Simulation summary

Task: estimate the r²SCAN result for a (107)-oriented surface of Ni2Pd2Cu (I4/mmm).
Answer: specific surface energy 1.77 J/m2

Q: What does HSE06 give for a (001)-oriented surface of ZnInGa (C2/m) (6.0 Å thick film) (remark: doubtful: it includes the strain energy of another functional's geometry)?
A: The specific surface energy is 0.69 J/m2.

Q: What does r²SCAN give for a (110)-oriented surface of NaZn2InTe4 (I-42m)?
A: The specific surface energy is 0.25 J/m2.

Task: estimate the r²SCAN result for a (041)-oriented surface of Ho2ReB6 (Pbam) (B-terminated, with 2 B beneath).
Answer: specific surface energy 2.43 J/m2

Task: estimate the r²SCAN result for a (011)-oriented surface of InGaO2 (Ima2).
Answer: specific surface energy 0.62 J/m2

Q: What does r²SCAN give for the (10-11) surface of Zr5Al4 (P63/mcm)?
A: The specific surface energy is 1.88 J/m2.

Q: What does r²SCAN give for a (10-13)-oriented surface of Mn2Fe7 (P-3m1)?
A: The specific surface energy is 2.19 J/m2.

Q: What does r²SCAN give for the (111) surface of TaCu3Po4 (P-43m)?
A: The specific surface energy is 0.41 J/m2.

Q: What does r²SCAN give for a (2-1-16)-oriented surface of MgSn(BO3)2 (R-3)?
A: The specific surface energy is 1.27 J/m2.

Task: estimate the AM05 result for a (100)-oriented surface of Ta2Co2Al (P4/mbm) (10.2 Å thick film) (remark: doubtful: it includes the strain energy of another functional's geometry).
Answer: specific surface energy 3.06 J/m2

Task: estimate the r2SCAN+rVV10 result for a (101)-oriented surface of Pb9TiO11 (P4).
Answer: specific surface energy 0.49 J/m2

Task: estimate the r²SCAN result for a (100)-oriented surface of cubic ZrC.
Answer: specific surface energy 1.71 J/m2
In the lab, ZrC (Fm-3m) shows a mean surface energy of 0.9 J/m².